Calculated properties

According to r2SCAN, Ti$_5$B$_6$ (Cmmm) has a volume of the unit cell of 220.2 Å³, a number of formula units Z of 2 and a volume per atom of 10.01 Å³. According to HSE06, RuZn$_2$ (P4/mmm) has a unit cell volume of 51.65 Å³ and a number of formula units Z of 1. At the SevenNet-0 (machine-learned potential) level, Hf$_3$Nb$_3$Ge$_2$Si (P$\bar{6}$2m) shows a conventional cell volume of 163.2 Å³ and a number of atoms in the cell of 9. According to AM05, C15 CaNi$_2$ (Fd$\bar{3}$m) has a unit cell volume of 354.8 Å³ and a number of formula units Z of 8.